Computed values

compound & space group & case & theory & result \\
\hline
K4AcPu3O12 & I4/mmm & - & r2SCAN & volume 16.6 Å³ per atom \\
Li$_{4}$P$_{2}$Sr & R$\bar{3}$m, #166 & T = 300 K & r2SCAN & lattice contribution to the thermal conductivity 3.7 W/m-K; phonon thermal conductivity of the isotopically pure crystal 3.8 W/m-K; phonon thermal conductivity κ$_{ph}$ in grains of size 100 nm 2.6 W/m-K; lattice component of thermal diffusivity 1.9 mm²/s; C$_{V}$ per unit volume 1.99 MJ/(m³ K); heat-capacity-weighted anharmonic linewidth-to-frequency ratio in percent 2.3 \\
O$_{7}$P$_{2}$V & P2$_{1}$, #4 & T = 300 K & r2SCAN+U & frequency below which phonons contribute 50% of κ$_{L}$ 79 cm⁻¹; frequency below which phonons contribute 90% of κ$_{L}$ 273 cm⁻¹ \\
double perovskite La$_{2}$LiO$_{6}$Ru & - & neutral oxygen-site vacancy (VO), O-rich limit & r2SCAN & formation energy E$_{f}$ 4.06 eV \\
Ag2PbTe3 & Cm & - & HSE06 & D(E) averaged from about 0.4 eV below to about 0.4 eV above E$_{F}$ 0.231 states/eV per atom \\
La2PtAl & Amm2 & - & r2SCAN & net spin moment μ$_{S}$ from a spin-orbit calculation 0.43 μB per formula unit \\
AlCu$_{2}$O$_{4}$Sc & R$\bar{3}$m, #166 & (2,2) superlattice & HSE06 & E$_{onset}$ (α = 10 μm⁻¹) 3.648 eV; reflectance R at λ = 589 nm 14.59 %; real refractive index (589 nm) 2.236; extinction coefficient at 589 nm 0.000; real refractive index (193 nm) 1.342; extinction coefficient at 193 nm 0.830 \\
N$_{4}$P$_{2}$Yb & Cc, #9 & - & HSE06 & theoretical bandgap 2.93 eV \\
CuRbSTe$_{2}$Zr & Cmcm, #63 & - & r2SCAN+rVV10 & volume 26.9 Å³ per atom \\
Co$_{8}$LaY$_{3}$ & R3m, #160 & - & r2SCAN & electric field gradient (EFG) V$_{zz}$ at lanthanum nuclei 0.77 ×10²¹ V/m²; η$_{Q}$(La) 0.00; La quadrupolar coupling magnitude 3.83 MHz; highest La NQR frequency 0.822 MHz \\
Re on In2AsP(001) & - & - & r2SCAN & areal energy density of the interface 1.28 J/m² \\
Cu$_{5}$Y$_{4}$Zr & P4/mmm, #123 & - & r2SCAN & average QTAIM charge of Y 1.50 e; average QTAIM charge of Zr 1.30 e; average QTAIM charge of Cu -1.46 e \\